Calculated properties

Compound	Space group	Method	Color coordinate L*	Color coordinate a*	Yellowness (b*)	C*
HfPt9Sn2	P4/mmm	r²SCAN	82	-3	1	3
YbGa4	I4/mmm	r²SCAN	81	-1	-2	2
La2Ni6Al intermetallic	#164	r²SCAN	80	-1	7	7
La3Cu2Ga4	C2/m	r²SCAN	76	-1	0.00	1
Ta5Ga2Al intermetallic	#140	r²SCAN	76	2	0.00	2
Cu5Ag2 intermetallic	#12	r²SCAN	86	2	9	9
MgHf4In5 intermetallic	#123	r²SCAN	78	0.00	1	1
calcium titanium platinum silicide (Ca2TiPt3Si4)	#115	r²SCAN	82	-5	10	11
La2RhPd intermetallic	#11	r²SCAN	78	-1	1	2
Y2VNi9 intermetallic	#123	r²SCAN	83	-2	1	2
magnesium iridium palladium boride (MgIrPd2B)	#123	r²SCAN	83	-2	3	4
CoNiIr2 intermetallic	#12	r²SCAN	86	1	1	2
SrCa2Ga6	P6/mmm	r²SCAN	75	3	18	18
Ca2In5Ga intermetallic	#139	r²SCAN	93	0.00	1	1
BaAlSn	Pnma	r²SCAN	73	-2	-2	3
scandium germanide (ScGe2)	#141	r²SCAN	79	3	2	4